DFT results

r2SCAN+rVV10 run on AsSe₅ (Cm) finished: energy above hull = 87 meV/atom, cohesive energy = 2.73 eV/atom, states at Fermi level = 0.23 per eV per atom, unenhanced Sommerfeld coefficient = 3.24 mJ/(mol K²), density = 5.30 g/cm³
r²SCAN run on BaCu₂Zn₂ (C2/c) finished: energy above hull = 50 meV/atom, cohesive energy = 2.67 eV/atom, states at Fermi level = 0.49 per eV per atom, unenhanced Sommerfeld coefficient = 5.75 mJ/(mol K²), density = 6.18 g/cm³
r2SCAN+rVV10 run on LiIrCl₆ (C2) finished: energy above hull = 10 meV/atom, cohesive energy = 3.10 eV/atom, states at Fermi level = 0.44 per eV per atom, unenhanced Sommerfeld coefficient = 8.24 mJ/(mol K²), density = 3.87 g/cm³, formation energy with spin-orbit coupling = -0.986 eV/atom
r²SCAN run on La₂Co₂P₂N (C2/m) finished: energy above hull = 154 meV/atom, cohesive energy = 5.22 eV/atom, states at Fermi level = 0.70 per eV per atom, unenhanced Sommerfeld coefficient = 11.48 mJ/(mol K²), density = 6.62 g/cm³